Calculated properties

Within r²SCAN, Lu2Mo3O12 in Pbcn, orthorhombic is found to have a volume of the unit cell of 1356 Å³ and a number of formula units Z of 4.

Within r²SCAN, Zr3AsN3 in C2/m, monoclinic is found to have a volume of the unit cell of 453.9 Å³ and a number of formula units Z of 4.

Within GGA-PBEsol, Ti4PbSn in Amm2, orthorhombic is found to have a conventional cell volume of 216.5 Å³, a number of formula units Z of 2 and a volume per atom of 18.04 Å³.

Within rev-vdW-DF2, GeSn2ZnO4 in P4mm, tetragonal is found to have a conventional cell volume (Z = 1) of 134.7 Å³ and a volume per atom of 16.83 Å³.

RbBiW2O8 in C2/c was studied in r2SCANh, where its volume of the conventional unit cell equals 666.2 Å³ and its number of atoms in the cell equals 48.

Within r²SCAN, Cs2UTiSe6 in P-3m1 is found to have a conventional cell volume (10 atoms) of 333.1 Å³ and a volume per atom of 33.31 Å³.

Hg15Cd16CoO16Se16 in P1 was studied in r²SCAN, where its unit cell volume (Z = 1) equals 1363 Å³ and its volume per atom equals 21.29 Å³.

Within r2SCAN+rVV10, LaScNiS3 in P2_1/m, monoclinic is found to have a unit cell volume of 234.1 Å³, a number of formula units Z of 2 and a volume per atom of 19.51 Å³.

Within r2SCAN+U+rVV10, RbTiCl3 in R-3c is found to have a unit cell volume (hexagonal axes, Z = 6) of 779.1 Å³.

Nb5WPtAl in Pmm2, orthorhombic was studied in GGA-PBEsol, where its unit cell volume (8 atoms) equals 132.8 Å³.

Within PBE+U, LuMn2O4 in I4_1/a, tetragonal is found to have a cell volume V (28 atoms) of 311.6 Å³ and a volume per atom of 11.13 Å³.

Ni6InGaN in P4_2/mmc, tetragonal was studied in r²SCAN, where its unit cell volume (Z = 2) equals 203.6 Å³.

Within r²SCAN, Sc2O3 in R-3c, rhombohedral is found to have a cell volume V (hexagonal axes) of 350.1 Å³, a number of formula units Z of 6 and a volume per atom of 11.67 Å³.

KLiTa2O6 in R32, rhombohedral was studied in MACE-MPA-0 (machine-learned potential), where its unit cell volume (hexagonal axes, 30 atoms) equals 372.0 Å³ and its volume per atom equals 12.40 Å³.

Within HSE06, RbAgPbF6 in P312, trigonal is found to have a unit cell volume of 191.2 Å³ and a number of formula units Z of 1.

Li3Mg2ZnN3 in Imm2 was studied in r²SCAN, where its unit cell volume equals 179.3 Å³, its number of formula units Z equals 2 and its volume per atom equals 9.960 Å³.